BiSeBr (Pnma, orthorhombic) was studied in PBE+D3(BJ), where its volume of the unit cell equals 350.4 Å³, its number of formula units Z equals 4 and its volume per atom equals 29.20 Å³. Within DFT-r2SCAN, Li2InGaSe2Te2 (C2) is found to have a cell volume of 448.4 Å³ and a number of formula units Z of 2.